| Formula | Space group | Case | Theory | Remark | Result |
|---|---|---|---|---|---|
| YMg(100) [Pm-3m] on Sb2Te3(0001) [R-3m], fit 2 | - | - | r²SCAN+rVV10 | - | closest atomic contact across the interface 2.86 Å; interfacial dipole -1.51 eV |
| YScAu | Pnma | - | r2SCAN | - | ρ × λ (worst axis) 45.3 ×10⁻¹⁶ Ω m² |
| C14H16N4O3 | P-1 | - | r²SCAN+rVV10 shifted to the HSE06 gap | - | n(589 nm) at 13° from the a axis 1.56; RI at 589 nm (46° from the c axis) 1.88; RI at 589 nm (vibration direction 31° from b) 2.14 |
| olivine-type Mg2SnS4 | - | sulfur monovacancy, Wyckoff 8d, x = 0.17, y = 0.5, z = 0.24 | r²SCAN with HSE06 band edges | further charges may be stable | ZPL energy for electron capture by the +2 charge state 2.13 eV; relaxation energy for electron capture in charge state +2 1.35 eV; average phonon energy for electron capture in charge state +2 20 meV; classical activation energy for non-radiative electron capture by a centre of charge +2 0.11 eV; free-to-bound emission peak (radiative electron capture, initial q = +2) 0.78 eV; full width at half maximum of the emission band at 300 K for electron capture at charge +2 0.64 eV |
| BaSbO(BO3) | Pnma | tin at the antimony position | r²SCAN with HSE06 band edges | further charges may be stable | trap level E_t − E_v (1+/1−) 1.64 eV; trap depth E_c − E_t (1+/1−) 3.19 eV |
| CsSb2Cl7 | P-1 | - | r²SCAN+rVV10 | - | hull distance 5 meV per atom; cohesive energy E_c 2.94 eV atom⁻¹; mass per unit volume 3.37 g cm⁻³; ΔH_f (incl. SOC) -1.378 eV atom⁻¹ |
| ScAgSb2 | P4/nmm | - | r2SCAN | - | ⟨q_Bader⟩(Sc) 1.55 e; ⟨q_Bader⟩(Ag) -0.13 e; ⟨q_Bader⟩(Sb) -0.71 e |
| Y6SnTe3Se2 | C2/m | - | r²SCAN+rVV10 | - | unscreened Drude plasma energy 3.68 eV; lowest of the three principal unscreened plasma energies 3.07 eV; lowest plasmon excitation energy 16.08 eV; opaque-surface solar absorptance α_sol 55 %; daylight transmittance of a 10 nm film 51 %; spectral extent of optical hyperbolicity 0.00 eV |
| Y6Ag5Zn | Cmmm | - | r2SCAN | - | spectral extent of optical hyperbolicity 0.00 eV; mean imaginary part of the interband dielectric function from 800 to 2500 nm 30 |
| SrIr2PdGa4 | R-3m | - | r2SCAN | - | lightness (L*) 80; a* (CIELAB colour) 1; colour coordinate b* 10; C*_ab 11 |
| C8H7BrClNO | P21/c | - | r²SCAN+rVV10 | - | hole effective mass along [010] 1.2 m_e; hole effective mass along the a axis 8.7 m_e |
| Hf2GaZn3 | R-3m | - | WC | - | mean density of states in a window of roughly ±0.2 eV centred on E_F 0.816 states/eV per atom |
| K4TiO4 | P-1 | - | r²SCAN + spin-orbit coupling | - | valence-band spin-splitting energy 0.00 meV; linear-in-k valence-band spin-splitting parameter 0.00 eV Å; magnitude of the conduction-band spin splitting 0.00 meV; coefficient α of the linear-in-k spin splitting in the conduction band 0.00 eV Å |
| MgCd3Zn2Se6 | P3m1 | +0.8% biaxial strain in the (11-20) plane | PBEsol | - | calculated band gap 0.71 eV |
| K2NaCrH6 | Fm-3m | - | r2SCAN | - | K 3p electron count per atom (filled states) 6.0; VBM-referenced center of mass of the occupied K 3p partial DOS -12.56 eV; Cr 3d electron count per atom (filled states) 4.8; VBM-referenced center of mass of the occupied Cr 3d partial DOS -0.58 eV; H 1s electron count per atom (filled states) 1.4; VBM-referenced center of mass of the occupied H 1s partial DOS -1.54 eV |
| La2Zn12Al5 | R-3m | - | r2SCAN | - | Re(ε) at 633 nm -12; imaginary part of the relative permittivity at 633 nm 40 |
| SrIr4Ge6 | I-42m | - | r2SCAN | - | lightness (L*) 74; a* (CIELAB colour) 0.00; colour coordinate b* -2; C*_ab 2 |
| K2Co2F7 | Ama2 | - | HSE06 | - | calculated band gap 1.94 eV |
| Ge2SiO6 | C2/c | holes | HSE06 + spin-orbit coupling | The holes are so heavy that they may hop rather than move in bands, which the calculation assumes | thermoelectric power at 600 K and a carrier density of 1e+18 cm⁻³ 807 μV K⁻¹; thermoelectric power at 600 K and a carrier density of 1e+19 cm⁻³ 609 μV K⁻¹; thermoelectric power at 600 K and a carrier density of 1e+20 cm⁻³ 410 μV K⁻¹; thermoelectric power at 600 K and a carrier density of 1e+21 cm⁻³ 208 μV K⁻¹ |
| chalcopyrite cadmium silicon arsenide | - | interstitial arsenic | r²SCAN with HSE06 band edges | - | trap level E_t − E_v (1+/0) 0.83 eV; trap depth E_c − E_t (1+/0) 0.60 eV; trap level E_t − E_v (0/1−) 1.04 eV; trap depth E_c − E_t (0/1−) 0.39 eV |
| Cd2Hg3Se2TeS2 | Pm | - | r2SCAN | - | unit cell dimension a 7.538 Å; lattice parameter b 4.346 Å; c-axis lattice parameter 17.93 Å; mass per unit volume 6.716 g cm⁻³; ⟨d_NN⟩ 2.616 Å; lattice parameter β (conventional cell) 97.96 ° |
| SmSF | P4/nmm | electrons | HSE06 | - | maximum power factor divided by relaxation time at 300 K 3.0 ×10¹⁰ W/(m K² s); maximum power factor divided by relaxation time at 600 K 8.5 ×10¹⁰ W/(m K² s); maximum power factor divided by relaxation time at 900 K 15 ×10¹⁰ W/(m K² s) |
| Im-3m Na(110) on F-43m ZnTe(110) | - | - | r²SCAN+rVV10 | this method failed a lab check: work of separation | work of interfacial separation 0.674 J m⁻² |
| Ba2AuO2Cl | R-3m | neutral barium monovacancy, 42-atom simulation cell | r²SCAN+D3(BJ) | - | net spin magnetic moment per cell 2 Bohr magnetons; maximum local spin moment 0.254 Bohr magnetons |
| Y2Cu3GaAl4 | P-4m2 | - | r2SCAN | - | elastic constant C11 177 GPa; elastic constant C12 40.3 GPa; elastic constant C13 75.4 GPa; elastic constant C33 140 GPa; elastic constant C44 48.1 GPa; elastic constant C66 52.5 GPa |
| CaGa4Al | P6/mmm | - | r2SCAN | - | ⟨q_Bader⟩(Ca) 1.34 e; ⟨q_Bader⟩(Ga) -0.48 e; ⟨q_Bader⟩(Al) 0.57 e |
| Y5Ir4Sn | P4/mmm | Mössbauer hyperfine parameters of 119Sn | r2SCAN | - | isomer shift at Sn nuclei (CaSnO3 or SnO2 standard) 2.10 mm/s; quadrupolar splitting for Sn 1.58 mm/s; electric field gradient (EFG) V_zz at tin nuclei -19.1 ×10²¹ V/m²; EFG asymmetry (Sn) 0.00 |
| MgPt3Ga3 | R-3 | - | r2SCAN | - | N_5d(E_F) of Pt in states/(eV·Pt atom) 0.17; N_4s(E_F) of Ga in states/(eV·Ga atom) 0.047; N_4p(E_F) of Ga in states/(eV·Ga atom) 0.28 |
| La2Sc3Ga4 | P21/c | - | r2SCAN | - | average volume per atom 23.8 Å3/atom |
| Sr2Ni3PdAs4 | P-4m2 | - | r2SCAN | - | 400–700 nm absorption cross section per volume of a sphere in water in the small-particle limit 28 μm²/μm³; 700–1350 nm absorption cross section per volume of a sphere in water in the small-particle limit 6.6 μm²/μm³ |
| ScZr8(10-10) slab | P6/mmm | film thickness 22.3 Å | LDA | - | mean density of states in a window of roughly ±0.2 eV centred on E_F 1.072 states/eV per atom |
| MgZn4Se5 | P3m1 | - | r2SCAN | - | average LO phonon energy 32 meV |